crystal; space group; functional; result
RbYTe₂; P6₃/mmc; r²SCAN+rVV10; "cell volume 294.3 Å³; number of formula units Z 2"
LiBr; Pm-3m; PBEsol; "cell volume 41.54 Å³; number of formula units Z 1; volume per atom 20.77 Å³"
face-centered cubic barium metal; -; PBEsol; cell volume (4 atoms) 234.2 Å³
HfTi₂MoN₄; P3m1; mBEEF; cell volume (8 atoms) 80.15 Å³
FeCo₅Ni₁₂; Cmmm; r2SCAN; "cell volume 382.3 Å³; number of atoms in the cell 36"
CaAgZnSi2; I-4m2; LDA; cell volume (Z = 2) 174.3 Å³
Rb₃Fe₂Cl₈; Amm2; r²SCAN+U+rVV10; cell volume (Z = 2) 769.1 Å³
MgZnO₂; P3m1; SevenNet-0 (machine-learned potential); "cell volume 98.51 Å³; number of formula units Z 2; volume per atom 12.31 Å³"
CaInGe; P6₃/mmc; LDA; cell volume (6 atoms) 133.4 Å³
Mg2Sc2AlGaO8; Pm; SevenNet-l3i5 (machine-learned potential); "cell volume 158.6 Å³; number of atoms in the cell 14"
LaScSb; I4/mmm; r²SCAN+rVV10; cell volume (Z = 4) 343.7 Å³
Sr₂Sc₂InGa; Imma; HSE06; "cell volume 740.6 Å³; number of formula units Z 4"